First-principles data

Crystal	Symmetry	Functional	Result
Fe3(P2O7)2	P2_1/c	r2SCAN+U	number of electrons in occupied 3d states per Fe atom 5.8; centroid of the occupied Fe 3d PDOS (E_VBM = 0) -5.97 eV; number of electrons in occupied 3p states per P atom 1.1; centroid of the occupied P 3p PDOS (E_VBM = 0) -7.01 eV; number of electrons in occupied 2p states per O atom 5.1; centroid of the occupied O 2p PDOS (E_VBM = 0) -4.60 eV
MgIr3Si7	R-3c	r²SCAN	number of electrons in occupied 5d states per Ir atom 8.1; E_F-referenced center of mass of the occupied Ir 5d partial DOS -3.81 eV; number of electrons in occupied 3p states per Si atom 2.8; E_F-referenced center of mass of the occupied Si 3p partial DOS -4.68 eV
Sc5Ru4Au	P4/mmm	r²SCAN	number of electrons in occupied 3d states per Sc atom 1.8; E_F-referenced center of mass of the occupied Sc 3d partial DOS -1.89 eV; number of electrons in occupied 4d states per Ru atom 7.6; E_F-referenced center of mass of the occupied Ru 4d partial DOS -1.76 eV; number of electrons in occupied 5d states per Au atom 9.6; E_F-referenced center of mass of the occupied Au 5d partial DOS -5.30 eV
MnPt12Zn3	P4/mmm	r²SCAN	number of electrons in occupied 3d states per Mn atom 5.5; E_F-referenced center of mass of the occupied Mn 3d partial DOS -2.91 eV; number of electrons in occupied 5d states per Pt atom 9.0; E_F-referenced center of mass of the occupied Pt 5d partial DOS -3.39 eV; number of electrons in occupied 3d states per Zn atom 10; E_F-referenced center of mass of the occupied Zn 3d partial DOS -7.14 eV
SrCo4Al8	I4/mmm	r²SCAN	number of electrons in occupied 3d states per Co atom 7.9; E_F-referenced center of mass of the occupied Co 3d partial DOS -2.30 eV; number of electrons in occupied 3p states per Al atom 2.3; E_F-referenced center of mass of the occupied Al 3p partial DOS -3.77 eV
Ti6AlBi2	P-62m	r²SCAN	number of electrons in occupied 3d states per Ti atom 3.0; E_F-referenced center of mass of the occupied Ti 3d partial DOS -1.32 eV; number of electrons in occupied 3p states per Al atom 2.6; E_F-referenced center of mass of the occupied Al 3p partial DOS -2.21 eV; number of electrons in occupied 6s states per Bi atom 1.6; E_F-referenced center of mass of the occupied Bi 6s partial DOS -11.91 eV
Ac2MgRhO6	P2_1/c	r²SCAN	number of electrons in occupied 2p states per O atom 4.9; E_F-referenced center of mass of the occupied O 2p partial DOS -3.21 eV
MnPt5Ge	P4/mmm	r²SCAN	number of electrons in occupied 3d states per Mn atom 5.5; E_F-referenced center of mass of the occupied Mn 3d partial DOS -2.81 eV; number of electrons in occupied 5d states per Pt atom 9.0; E_F-referenced center of mass of the occupied Pt 5d partial DOS -3.24 eV; number of electrons in occupied 4s states per Ge atom 1.4; E_F-referenced center of mass of the occupied Ge 4s partial DOS -9.83 eV
Y2ScIn3	P4/mmm	r²SCAN	number of electrons in occupied 4d states per Y atom 2.2; E_F-referenced center of mass of the occupied Y 4d partial DOS -2.03 eV; number of electrons in occupied 3d states per Sc atom 1.9; E_F-referenced center of mass of the occupied Sc 3d partial DOS -1.72 eV; number of electrons in occupied 5s states per In atom 1.2; E_F-referenced center of mass of the occupied In 5s partial DOS -6.03 eV
Ba2AgIn	P4/mmm	r²SCAN	number of electrons in occupied 5p states per Ba atom 6.0; E_F-referenced center of mass of the occupied Ba 5p partial DOS -14.14 eV; number of electrons in occupied 4d states per Ag atom 9.9; E_F-referenced center of mass of the occupied Ag 4d partial DOS -4.59 eV; number of electrons in occupied 5s states per In atom 1.7; E_F-referenced center of mass of the occupied In 5s partial DOS -5.00 eV
RhGeTe	P2_1/c	r²SCAN	number of electrons in occupied 4d states per Rh atom 8.3; centroid of the occupied Rh 4d PDOS (E_VBM = 0) -2.80 eV; number of electrons in occupied 4s states per Ge atom 1.6; centroid of the occupied Ge 4s PDOS (E_VBM = 0) -8.26 eV; number of electrons in occupied 4p states per Ge atom 2.5; centroid of the occupied Ge 4p PDOS (E_VBM = 0) -3.15 eV
CsRb2Cu2Cl6	C2/m	r2SCAN+U+rVV10	number of electrons in occupied 3p states per Cl atom 5.7; E_F-referenced center of mass of the occupied Cl 3p partial DOS -2.61 eV
Zr2Fe7	C2/m	r²SCAN	number of electrons in occupied 4d states per Zr atom 3.2; E_F-referenced center of mass of the occupied Zr 4d partial DOS -2.39 eV; number of electrons in occupied 3d states per Fe atom 6.7; E_F-referenced center of mass of the occupied Fe 3d partial DOS -2.55 eV
Cs2Y2NpSe6	C2/m	r2SCAN+rVV10	number of electrons in occupied 4p states per Se atom 4.7; centroid of the occupied Se 4p PDOS (E_VBM = 0) -1.50 eV
Pd5Cu5Ag2	P-1	r²SCAN	number of electrons in occupied 4d states per Pd atom 9.5; E_F-referenced center of mass of the occupied Pd 4d partial DOS -2.50 eV; number of electrons in occupied 3d states per Cu atom 9.8; E_F-referenced center of mass of the occupied Cu 3d partial DOS -2.26 eV; number of electrons in occupied 4d states per Ag atom 9.8; E_F-referenced center of mass of the occupied Ag 4d partial DOS -4.75 eV
La4Zn2In	R-3m	r²SCAN	number of electrons in occupied 5d states per La atom 2.4; E_F-referenced center of mass of the occupied La 5d partial DOS -1.33 eV; number of electrons in occupied 4f states per La atom 0.1; E_F-referenced center of mass of the occupied La 4f partial DOS -0.85 eV; number of electrons in occupied 3d states per Zn atom 9.9; E_F-referenced center of mass of the occupied Zn 3d partial DOS -7.15 eV
Ti2Rh5As	Pbam	r²SCAN	number of electrons in occupied 3d states per Ti atom 2.7; E_F-referenced center of mass of the occupied Ti 3d partial DOS -3.14 eV; number of electrons in occupied 4d states per Rh atom 8.3; E_F-referenced center of mass of the occupied Rh 4d partial DOS -3.23 eV; number of electrons in occupied 4s states per As atom 1.5; E_F-referenced center of mass of the occupied As 4s partial DOS -13.04 eV
CrO(PO4)	Cc	r2SCAN+U	number of electrons in occupied 3d states per Cr atom 3.9; centroid of the occupied Cr 3d PDOS (E_VBM = 0) -4.17 eV; number of electrons in occupied 3p states per P atom 1.0; centroid of the occupied P 3p PDOS (E_VBM = 0) -5.51 eV; number of electrons in occupied 2p states per O atom 4.8; centroid of the occupied O 2p PDOS (E_VBM = 0) -3.37 eV
CaZnSi2O6 clinopyroxene	-	r²SCAN	number of electrons in occupied 3d states per Zn atom 10; centroid of the occupied Zn 3d PDOS (E_VBM = 0) -3.54 eV; number of electrons in occupied 3p states per Si atom 0.9; centroid of the occupied Si 3p PDOS (E_VBM = 0) -4.70 eV; number of electrons in occupied 2p states per O atom 5.2; centroid of the occupied O 2p PDOS (E_VBM = 0) -2.94 eV
Gd2Be2GeSi	P-6m2	r²SCAN	number of electrons in occupied 4p states per Ge atom 2.9; E_F-referenced center of mass of the occupied Ge 4p partial DOS -2.78 eV; number of electrons in occupied 3p states per Si atom 2.9; E_F-referenced center of mass of the occupied Si 3p partial DOS -2.75 eV
C4H7O2N	P21	r2SCAN+rVV10	number of electrons in occupied 2p states per C atom 2.6; centroid of the occupied C 2p PDOS (E_VBM = 0) -4.67 eV; number of electrons in occupied 1s states per H atom 0.6; centroid of the occupied H 1s PDOS (E_VBM = 0) -5.45 eV; number of electrons in occupied 2p states per O atom 4.7; centroid of the occupied O 2p PDOS (E_VBM = 0) -2.39 eV
RbCuMnCl5	C2/c	r2SCAN+U+rVV10	number of electrons in occupied 4p states per Rb atom 6.0; centroid of the occupied Rb 4p PDOS (E_VBM = 0) -9.27 eV; number of electrons in occupied 3d states per Cu atom 9.4; centroid of the occupied Cu 3d PDOS (E_VBM = 0) -2.30 eV; number of electrons in occupied 3d states per Mn atom 5.2; centroid of the occupied Mn 3d PDOS (E_VBM = 0) -3.36 eV
BaRhSn4	Cmcm	r²SCAN	number of electrons in occupied 5p states per Ba atom 5.9; E_F-referenced center of mass of the occupied Ba 5p partial DOS -13.84 eV; number of electrons in occupied 4d states per Rh atom 8.5; E_F-referenced center of mass of the occupied Rh 4d partial DOS -2.65 eV; number of electrons in occupied 5s states per Sn atom 1.6; E_F-referenced center of mass of the occupied Sn 5s partial DOS -7.20 eV
MgPdSn2	Cmcm	r²SCAN	number of electrons in occupied 4d states per Pd atom 9.4; E_F-referenced center of mass of the occupied Pd 4d partial DOS -3.86 eV; number of electrons in occupied 5s states per Sn atom 1.5; E_F-referenced center of mass of the occupied Sn 5s partial DOS -7.51 eV; number of electrons in occupied 5p states per Sn atom 2.9; E_F-referenced center of mass of the occupied Sn 5p partial DOS -3.64 eV